DFT results

We ran DFT-r2SCAN on the (001) surface of Gd2BiO2 (I4/mmm) (ending in Bi over Gd) and found that its work function is 5.01 eV.

We ran DFT-PBEsol on the (10-10) facet of CuPd2Sc3 (P-3m1, #164) (11.9 Å thin film) and found that its work function is 3.39 eV.

When the (11-20) facet of MoWTa2C4 (P3m1, #156) (7.4 Å thin film) is calculated with DFT-r2SCAN, the work function is 4.30 eV.

When the (11-20) facet of VTi3C2P2 (P3m1, #156) (7.8 Å thin film) is calculated with DFT-r2SCAN, the work function is 4.24 eV.

We ran r2SCAN+rVV10 on the (11-20) facet of CuY2Ge3 (P6/mmm, #191) and found that its work function is 3.97 eV.

We ran DFT-r2SCAN on the (001) facet of FeB-type CuY (terminated by CuY over CuY) and found that its work function is 3.14 eV.

When the (310) facet of Fe4UP12 (Im-3, #204) (terminated by P over 2 P, 2 Fe (out of UFe2), 2 P, P and P) is calculated with DFT-r2SCAN, the work function is 4.99 eV.

We ran DFT-r2SCAN on the (211) surface of Ir3Ge7 (Im-3m) (ending in 2 Ge over Ir3Ge3) and found that its work function is 4.62 eV.

When the (110) facet of ReW (Fd-3m, #227) is calculated with DFT-r2SCAN, the work function is 5.01 eV.

When the (010) facet of VZnSF5 (P-1, #2) (terminated by 3 F over V) is calculated with DFT-r2SCAN, the work function is 6.99 eV.

When the (0001) surface of TaZn3 (P63/mmc) (6.7 Å film) is calculated with DFT (LDA), the work function is 4.63 eV.

We ran DFT-r2SCAN on the (110) surface of Zr6In2N (Fm-3m) (ending in half a plane of Zr over Zr2In2N) and found that its work function is 3.52 eV.

We ran DFT-r2SCAN on the (112) facet of AlZr4Ge (I422, #97) and found that its work function is 3.48 eV.

When the (11-20) facet of ZnPt3Hf2 (P-3m1, #164) is calculated with DFT-r2SCAN, the work function is 4.15 eV.

We ran DFT-r2SCAN on the (001) facet of W2TaGeSi5 (P4/nmm, #129) and found that its work function is 4.55 eV.

We ran DFT-r2SCAN on the (001) surface of NdCo2B2 (I4/mmm) (ending in B over 2 Co) and found that its work function is 5.48 eV.